Calculated properties

formula	space group	theory	result
Pd6Te	R-3m	mBEEF	unit cell volume (hexagonal axes, Z = 3) 327.3 Å³
tetragonal FeTbP2	P4/nmm, no. 129	DFT (PBE)	unit cell volume (Z = 2) 131.8 Å³
Sr23Ni24GaO72	P1	DFT (PBEsol)	unit cell volume (Z = 1) 1427 Å³
Ag2CuAl3	Cmmm	DFT (r2SCAN)	unit cell volume (12 atoms) 184.3 Å³
orthorhombic Sn2TlTe3	Immm, no. 71	r²SCAN+rVV10	unit cell volume (12 atoms) 382.1 Å³
tetragonal CsO2	-	PBE+D3	unit cell volume 141.5 Å³; number of formula units Z 2; volume per atom 23.59 Å³
tetragonal Sn3MgCa4	I4/mcm, no. 140	r²SCAN+rVV10	unit cell volume (Z = 4) 901.4 Å³
tetragonal PtY2BaO5	P4/mbm, no. 127	DFT (r2SCAN)	unit cell volume (18 atoms) 252.0 Å³
HfTiSi4	Pmma	DFT (PBEsol)	unit cell volume (12 atoms) 178.7 Å³; volume per atom 14.89 Å³
cubic CuCo4W	F-43m, no. 216	DFT (PBEsol)	unit cell volume (24 atoms) 266.3 Å³
tetragonal VNaK2O8	I-42m, no. 121	LDA+U	unit cell volume (Z = 2) 290.4 Å³; volume per atom 12.10 Å³
monoclinic Ag5Ba2SbSe5S	Cm, no. 8	SevenNet-0 (machine-learned potential)	unit cell volume 736.9 Å³; number of formula units Z 2